Calculations on NiPd4AlAs (No. 123) with DFT-r2SCAN yield an average partial charge on nickel by Bader partitioning of -0.01 e, an average partial charge on palladium by Bader partitioning of -0.50 e, an average partial charge on aluminum by Bader partitioning of 1.92 e and an average partial charge on arsenic by Bader partitioning of 0.08 e.

With DFT-r2SCAN, we obtain for the (10-11) surface of Zr5GaSn3 (P63/mcm) (ending in half a plane of Zr2Ga over Sn) a work function φ of 3.78 eV.

With DD-RSH-CAM, we obtain for interstitial oxygen in La2Si2O7 (No. 12) a (+1/+2) charge transition level above the VBM of 1.57 eV, a (+1/+2) charge transition level below the CBM of 6.56 eV, a (0/+1) charge transition level above the VBM of 1.94 eV, a (0/+1) charge transition level below the CBM of 6.19 eV, a (-1/0) charge transition level above the VBM of 4.23 eV and a (-1/0) charge transition level below the CBM of 3.90 eV.

Calculations on holes in SrY2F8 (No. 12) with HSE06+SOC (remark: The holes are so heavy that they may hop rather than move in bands, which the calculation assumes) yield a thermopower at 600 K for a doping level of 1e+18 cm⁻³ of 821 μV/K, a thermopower at 600 K for a doping level of 1e+19 cm⁻³ of 623 μV/K, a thermopower at 600 K for a doping level of 1e+20 cm⁻³ of 424 μV/K and a thermopower at 600 K for a doping level of 1e+21 cm⁻³ of 227 μV/K.

With DFT-r2SCAN, we obtain for Y4Rh (No. 141) a saturation magnetization of 0.076 T and a spin polarization at EF of 5 %.

Calculations on Cs2V5O13 (I4mm) with r2SCAN+U yield a mean phonon frequency ⟨ω⟩ for Cs atoms of 56 1/cm, a mean phonon frequency ⟨ω⟩ for V atoms of 397 1/cm and a mean phonon frequency ⟨ω⟩ for O atoms of 418 1/cm.

Calculations on Na2TlNpCl6 (No. 146) with DFT-HSE06 yield a computed energy gap of 3.82 eV.

With DFT-r2SCAN, we obtain for AgZnPS4 (No. 33) a ratio of bulk modulus to shear modulus of 1.92, a longitudinal sound velocity of 4.31 km/s, a transverse speed of sound of 2.39 km/s, a mean sound speed of 2.66 km/s, a Debye temperature θD of 288 K and a minimum lattice thermal conductivity κ_min of 0.67 W/m-K.

With DFT-r2SCAN, we obtain for K2YbHgF6 (No. 5) a DOS at EF with SOC of 0.27 per eV per atom.

Calculations on CsZrPS5 (P-1) with r2SCAN+rVV10 yield an electron density-of-states effective mass of 4.1 m_e, a conduction band effective density of states Nc at 300 K of 2.1e+20 cm^-3, an E_CB2 − E_CB1 of 0.43 eV, a hole effective mass mh* of 3.2 m_e, a density-of-states mass md* for holes of 4.2 m_e and a valence-band effective DOS at 300 K of 2.2e+20 cm^-3.

Calculations on Mg6Au5 (No. 71) with DFT-r2SCAN yield a 5d-projected local density of states at the Fermi level per eV per gold atom of 0.043.

Calculations on Ca2AlVO5 (No. 8) with r2SCAN+U yield a me* of 3.70 m_e.

With PET-MAD-S 1.6 (machine-learned potential), we obtain for LaPtSn (No. 187) a max. Γ phonon freq. (computed cell) of 180.2 1/cm.

Calculations on Sc3PtGa3Si2 (No. 189) with DFT-r2SCAN yield a density of electronic states g(E) within roughly 0.2 eV on either side of the Fermi level of 0.410 states/eV per atom.

With DFT-r2SCAN, we obtain for ZnCo4S8 (No. 216) a n(Zn 3d) per atom summed over filled states of 9.9, an occupied Zn 3d band centre relative to EF of -7.11 eV, a n(Co 3d) per atom summed over filled states of 7.6, an occupied Co 3d band centre relative to EF of -1.74 eV, a n(S 3p) per atom summed over filled states of 4.5 and an occupied S 3p band centre relative to EF of -3.52 eV.

Calculations on MgCoBr4 (No. 12) with r2SCAN+U+rVV10 yield a n(Co 3d) per atom summed over filled states of 7.3, a barycentre of the filled part of the Co 3d band referenced to the valence band edge Ev of -3.36 eV, a n(Br 4p) per atom summed over filled states of 5.6 and a barycentre of the filled part of the Br 4p band referenced to the valence band edge Ev of -1.91 eV.

Calculations on beta-Gd2B4O9 with r2SCAN shifted to the HSE06 gap yield a refractive index for 589 nm light polarised at an angle of 49° to the b-axis of 1.76, a refractive index n at 21° from [100] (λ = 589 nm) of 1.79 and a n (λ = 589 nm, E at 24° to c) of 1.79.

Calculations on a niobium atom occupying a molybdenum lattice site in ZnMoTeO6 (No. 18) with r2SCAN+rVV10 with HSE06 band edges yield a (-1/+1) charge transition level above the VBM of 1.49 eV and a (-1/+1) charge transition level below the CBM of 2.64 eV.

With DFT-r2SCAN, we obtain for BaSiO3 (No. 15) an electron effective mass at 2° from c* of 0.52 m_e and a conduction-band effective mass normal to that direction of 0.47 m_e.

With r2SCAN+rVV10, we obtain for VSbSe3 (Pnma) (at 600 K) a third-order anharmonic force in classically sampled thermal configurations as a percent of the harmonic force of 24, a four-phonon scattering as a percentage of all scattering of heat-carrying phonons of 16 and a coherence contribution to lattice thermal conductivity in percent of 9.

With DFT-r2SCAN, we obtain for Nb4Mo2Sn3C3 (C2/c) a density of states at the Fermi energy of 0.54 per eV per atom.

Calculations on NaGdMo2O8 (No. 82) with DFT-HSE06 yield a computed minimum direct energy gap of 4.73 eV.

Calculations on BaRh2Zn (C2/m) with DFT-r2SCAN yield an a-axis lattice constant of 7.707 Å, a b-axis length of 4.450 Å, a c lattice constant of 6.056 Å, a density of 7.213 g/cm³, an average nearest-neighbor distance of 2.657 Å and an average distance from Zn to its 6 nearest neighbors of 2.574 Å.

With PBEsol+DMFT, we obtain for MnAu8Cu2 (No. 12) (+1.5% isotropic strain within the (100) plane) a highest long-lived on-site d-electron moment in the paramagnetic (PM) phase of 3.860 Bohr magnetons and a largest instantaneous d-electron local moment of 3.945 Bohr magnetons.